zircon-type LuPO4 (space group I4_1/amd) was studied in PBEsol, where its unit cell volume (24 atoms) equals 274.8 Å³.
Within r2SCAN+SOC, ordered SrZnIn0.5Ga2.5 (space group C2) is found to have a cell volume of 427.6 Å³ and a number of atoms in the cell of 20.
Within PBEsol, Pd11Se10 (space group P4/mmm) is found to have a unit cell volume of 1163 Å³ and a number of formula units Z of 3.
IrAsSe (space group P213) was studied in PBEsol, where its conventional cell volume (Z = 4) equals 210.0 Å³.
AlSc2Zr (space group P4/mmm) was studied in SOGGA, where its cell volume V equals 83.63 Å³ and its number of formula units Z equals 1.
Ta6Ni16Be7 (space group Fm-3m) was studied in r²SCAN, where its unit cell volume equals 1283 Å³ and its number of formula units Z equals 4.
Within r2SCAN+rVV10, Mg2HfTe4 (space group P4_122) is found to have a unit cell volume of 872.8 Å³ and a number of formula units Z of 4.
Within MACE-MPA-0 (machine-learned potential), ordered CsSbSe0.5Te1.5 (space group P1) is found to have a cell volume (8 atoms) of 387.3 Å³.
CsRbMg2F6 (space group Fm-3m) was studied in r2SCAN0, where its unit cell volume (40 atoms) equals 554.4 Å³.
SrLa2O4 (space group I-42d) was studied in r²SCAN, where its unit cell volume (28 atoms) equals 429.5 Å³.
Within r²SCAN, CoPt3CuNi3 (space group C2) is found to have a unit cell volume (32 atoms) of 406.4 Å³.
Cs2K2Cu3Ag (space group Pmm2) was studied in PET-OMAD-S (machine-learned potential), where its volume of the unit cell (8 atoms) equals 281.1 Å³.
AlB2N3 (space group P6_3/mmc) was studied in PBE+D3(BJ), where its unit cell volume equals 134.9 Å³ and its number of formula units Z equals 2.
Within r²SCAN, TmMgAg4 (space group F-43m) is found to have a unit cell volume (Z = 4) of 474.5 Å³.
Within PBE+U, Ba2IrCrO6 (space group Fm-3m) is found to have a volume of the conventional unit cell (40 atoms) of 526.0 Å³.
B8 AlP was studied in r²SCAN, where its cell volume (4 atoms) equals 63.96 Å³ and its volume per atom equals 15.99 Å³.
ordered Cr2Al0.5Ga0.5 (space group P4/nmm) was studied in HSE06, where its unit cell volume equals 146.2 Å³, its number of atoms in the cell equals 12 and its volume per atom equals 12.19 Å³.
Rb2ZrF6 (space group P-3m1) was studied in revTPSS, where its unit cell volume equals 163.8 Å³ and its number of formula units Z equals 1.
Within PBEsol, Nb3VMo2Si4 (space group Amm2) is found to have a unit cell volume (20 atoms) of 293.4 Å³.
MgCd3Te3Se (space group R3m) was studied in PBEsol, where its cell volume (hexagonal axes) equals 774.5 Å³ and its number of formula units Z equals 3.
CdIn2SnO6 (space group P-6m2) was studied in r²SCAN, where its volume of the unit cell (Z = 1) equals 138.6 Å³.
ZrMoSb4 (space group Cm) was studied in r²SCAN, where its unit-cell volume equals 280.8 Å³, its number of formula units Z equals 2 and its volume per atom equals 23.40 Å³.
Within vdW-DF3-opt2, In4NbMoS4 (space group P-6m2) is found to have a cell volume of 217.6 Å³, a number of atoms in the cell of 10 and a volume per atom of 21.76 Å³.
Within rev-vdW-DF2, 1T-TiTe2 is found to have a unit cell volume (3 atoms) of 79.62 Å³.
gamma-Ge3N4 (space group Fd-3m) was studied in BEEF-vdW, where its conventional cell volume (56 atoms) equals 577.4 Å³ and its volume per atom equals 10.31 Å³.
Within SG4, ordered Hf0.25Zr0.75Al (space group Cm) is found to have a unit-cell volume of 305.2 Å³ and a number of atoms in the cell of 16.
AgIn3Se5 (space group C222_1) was studied in r2SCAN+rVV10, where its cell volume equals 1014 Å³ and its number of atoms in the cell equals 36.
Within PBE, CoFeSc2O6 (space group R3) is found to have a unit cell volume (hexagonal axes) of 317.1 Å³ and a number of formula units Z of 3.
CaSnZn2O4 (space group Pmm2) was studied in HSE06, where its cell volume V (8 atoms) equals 130.0 Å³.
Within HISS, YPd2Zn (space group Fm-3m) is found to have a cell volume (16 atoms) of 287.8 Å³ and a volume per atom of 17.99 Å³.
Within r2SCAN+rVV10, CsCuHgCl4 (space group P2_1/m) is found to have a unit cell volume of 370.2 Å³ and a number of formula units Z of 2.
Within r²SCAN, Y3Ga5 (space group Cmcm) is found to have a unit cell volume (32 atoms) of 675.5 Å³.